When superfluorous phase B (Mg10Si3O14F4) is calculated with r²SCAN, the calculated least direct gap is 5.92 eV.
We ran r²SCAN on monoclinic Ba2HoB2O6Cl in P2_1/m and found that its rms displacement along one axis at 298 K (Ba) is 0.098 Å, its rms displacement along one axis at 298 K (Ho) is 0.072 Å, its rms displacement along one axis at 298 K (B) is 0.083 Å, its rms displacement along one axis at 298 K (O) is 0.103 Å and its rms displacement along one axis at 298 K (Cl) is 0.142 Å.
We ran r²SCAN on triclinic RhNi4Co5 in P1 and found that its mean Bader charge (Co) is 0.15 e, its mean Bader charge (Ni) is -0.07 e and its mean Bader charge (Rh) is -0.46 e.
When tetragonal AgPd9La2 in P4/mmm is calculated with r²SCAN, the interband ε2 (3 eV) is 15 and the interband ε2 (5 eV) is 9.7.
We ran r2SCAN with HSE06 band edges on Sr on Ag's site in AgCu3O2 in R-3m (in the growth that favours it most) (remark: further charges may be stable) and found that its formation energy with Fermi level in mid gap is 1.47 eV.
When tetragonal Ga3AuLa in I-4m2 is calculated with r²SCAN, the mean Bader basin volume (La) is 22.8 Å³, the mean Bader basin volume (Au) is 24.7 Å³ and the mean Bader basin volume (Ga) is 18.0 Å³.
When CaLaNi2P2 in P-3m1 is calculated with r²SCAN, the quadrupole coupling size (La) is 37.9 MHz, the highest NQR line (La) is 8.11 MHz, the field gradient Vzz (Ni) is 4.67 ×10²¹ V/m², the field gradient's asymmetry (Ni) is 0.00, the quadrupole coupling size (Ni) is 18.3 MHz and the highest NQR line (Ni) is 9.15 MHz.
When the (110) surface plane of tetragonal Mo4Ta5Hf in P4/mmm (film thickness 4.5 Å) is calculated with r²SCAN, the mean distance to the nearest neighbour is 2.623 Å, the distance between the film's outermost nuclei is 2.142 Å and the shortest distance between two atoms is 2.551 Å.
We ran r²SCAN on BiIn2WO8 in Cmmm and found that its colour CIELAB (L*) is 47, its colour CIELAB (a*) is 0.00, its colour CIELAB (b*) is -6 and its colour CIELAB (C*) is 6.
When hexagonal Sn2Ca6Ge in P-62m (absolute temperature 600 K) is calculated with r²SCAN, the frequency below which heat is carried in 100 nm grains (50%) is 47 cm-1 and the frequency below which heat is carried in 100 nm grains (90%) is 132 cm-1.
We ran r²SCAN on orthorhombic Ir2Rh in Immm and found that its mean Bader charge (Rh) is 0.10 e and its mean Bader charge (Ir) is -0.05 e.
We ran r2SCAN+rVV10 on tetragonal BiAu2Sr2 in P4/mbm and found that its width of hyperbolic range is 0.00 eV and its mean interband ε2 from 800 to 2500 nm is 12.
When monoclinic Sc5FrSe8 in C2/m is calculated with r2SCAN+rVV10, the nearest neighbours (Sc–Se) is 2.62 Å and the nearest neighbours (Fr–Se) is 3.73 Å.
When MoVTe4 in P-6m2 (-4.5% uniaxial strain along [1-100]) is calculated with B3LYP, the net moment is 0.2 μB/atom.
We ran r2SCAN+rVV10 on Pd(111) bonded to BaWO4(101) (remark: this method failed a lab check: a work of adhesion's change between two substrates) and found that its work of separation is 0.66 J/m², its work of adhesion (at most twice the metal's surface energy) is 0.66 J/m² and its contact angle is 131 degrees.
We ran r²SCAN on KNa3Au2As2 in Pm and found that its electron mass (along b) is 0.098 m_e, its electron mass (at 5° from c) is 0.49 m_e and its electron mass (at 5° from the normal to the bc plane) is 0.81 m_e.